Compound, Symmetry, System, Functional, Remark, Net magnetic moment [μB/atom]
Zn2MoSiN4, P1, -, r2SCAN meta-GGA, -, 0.00
rhombohedral Nb3Br8, "R-3m, No. 166", -, rVV10, -, 0.00
tetragonal Ba3Ni2O6, "I4/mmm, No. 139", ε_biax = -1.6% in the (100) plane, r2SCAN meta-GGA, -, 0.18
Ti2O3(SO4), I4/mcm, -, r2SCAN+rVV10, -, 0.00
Cr2Ti2O7, C2/m, -, r2SCAN+U, -, 0.00
monoclinic Mg6Se5S, "C2/m, No. 12", -, r2SCAN+rVV10, -, 0.00
tetragonal Hf4GaP, "P4/mcc, No. 124", -, r2SCAN+rVV10, -, 0.00
triclinic Cu3MgSi4O12, "P-1, No. 2", -, r2SCAN+U, the magnetic order is undecided, 0.05
tetragonal Sr10Sb2Te7, "I-4m2, No. 119", -, r2SCAN+rVV10, -, 0.00
monoclinic Rb2ScNp3O12, "C2/m, No. 12", -, r2SCAN+U, -, 0.00
orthorhombic ordered Mg0.75Cd0.25Se, "Pmn21, No. 31", -, r2SCAN+rVV10, -, 0.00
rhombohedral Sr6CaZr(BO3)6, "R-3, No. 148", -, r2SCAN+rVV10, -, 0.00
monoclinic TaNi3, -, -, AM05, -, 0.00
RbMnP2O7, P21/c, -, r2SCAN+U, -, 0.00
tetragonal Mg30MnTiO32, "P4/mmm, No. 123", -, r2SCAN+U, -, 0.05
WRe3S6Te2, P3m1, -, PBEsol+SOC, -, 0.05
orthorhombic Rb2CuICl3, "Aea2, No. 41", -, r2SCAN+U+rVV10, -, 0.00
orthorhombic Fe6AlSi5, "Immm, No. 71", "(001) surface, 5.8 Å thin film", DFT (PBEsol), -, 0.31
rock-salt TiN, Fm-3m, -, DFT (PBEsol), -, 0.00
Ca2BiFeO6, C2/m, -, r2SCAN+U, -, 0.00
orthorhombic Fe3GaN, "Cmcm, No. 63", -, r2SCAN meta-GGA, -, 0.49
orthorhombic Fe2Co3Si, "Cmmm, No. 65", -, r2SCAN meta-GGA, -, 1.79
tetragonal Ba2MnTaO6, "I4/mmm, No. 139", -, r2SCAN+U, -, 0.00
tetragonal Mn3FePt4, "P4/mmm, No. 123", in the Mn3FeCo4 lattice, HSE06 hybrid DFT, -, 2.16